compound; symmetry; method; result
GaAlP2; Cm; SevenNet-0 (machine-learned potential); "unit cell volume 333.9 Å³; number of formula units Z 4; volume per atom 20.87 Å³"
CaMnF₆; #148; r²SCAN+U; "volume of the conventional unit cell (hexagonal axes) 332.6 Å³; number of formula units Z 3"
Ca₂AlTaO₆; #123; GGA-PBE; cell volume (10 atoms) 117.8 Å³
Sm₂CrMoO₈; #119; MACE-MPA-0 (machine-learned potential); unit cell volume (24 atoms) 368.0 Å³
Ta₃W₅Pt; #129; r²SCAN; "unit cell volume 296.6 Å³; number of formula units Z 2; volume per atom 16.48 Å³"
PbZnSSe; #156; GGA-PBE; cell volume (Z = 1) 116.2 Å³
β-brass (ZnCu); -; GGA-PBEsol; "unit-cell volume 24.69 Å³; number of atoms in the cell 2; volume per atom 12.35 Å³"
FeRhF₈; #12; r²SCAN; "unit cell volume 616.0 Å³; number of atoms in the cell 40"
CdSc2Zr; P4/mmm; PET-OMat-S (machine-learned potential); unit cell volume (4 atoms) 92.10 Å³
BaAg₂GaSe₄; #121; GGA-PBEsol; "unit cell volume 400.2 Å³; number of formula units Z 2"
TiTaNbRu₃; #156; r²SCAN+SOC; unit-cell volume (6 atoms) 91.90 Å³
cubic PbHfO₃; #221; r²SCAN+rVV10; unit cell volume (Z = 1) 69.95 Å³
Cu₃CdO₄; #223; r²SCAN+U; unit cell volume (16 atoms) 171.0 Å³
Na2Cu7O2(SeO3)4Cl4; P-1; r²SCAN+U; "unit-cell volume 473.7 Å³; number of formula units Z 1"
K₂CdSnCl₆; #146; HSE; unit cell volume (hexagonal axes, 30 atoms) 904.9 Å³
Zr₂VSi; #129; r²SCAN; unit cell volume (Z = 20) 1438 Å³